Values from experiment

| formula | Sommerfeld coefficient [mJ/(mol K²)], measured |
|---|---|
| Nb0.16Zr0.64B2 (P6/mmm, polycrystal, AlB2 type, arc-melted, not annealed) | 1.201 |
| CoS2 (Pa-3, pyrite) | 21 |
| Cd | 0.67 |
| UBe13 | 700 |
| CeSi1.8 (I41/amd, α-ThSi2 type, low-temperature value, magnetically ordered state) | 229.9 |
| Cr | 1.47 |
| SmTa2Al20 (Fd-3m, CeCr2Al20 type, heavy-fermion ordered state, below transition) | 3197 |
| Nb0.6Ta0.4 | 6.7 |
| Au | 0.748 |
| Cu | 0.75 |
| V | 9.3 |
| PrFe4P12 (filled skutterudite, Cel/T in 6 T field, approximate) | 1200 |
| Co (low temperature) | 4.98 |
| CeCu2Si2 (normal state, approximate) | 1100 |
| LaAl2 (Fd-3m, cubic Laves) | 11.01 |
| U2Os3Al9 (5f part, extrapolated to 0 K from paramagnetic 15-30 K data) | 239 |
| Ti | 3.36 |
| Ti0.8Mo0.2 (quenched, nominal composition) | 7.1 |